cubic CaPd12B4 [Im-3] by r²SCAN → colour CIELAB (L*) 79, colour CIELAB (a*) -1, colour CIELAB (b*) 15, colour CIELAB (C*) 15
monoclinic K2MgZrMo4O16 [C2/m] by r²SCAN → volume 17.3 Å³ per atom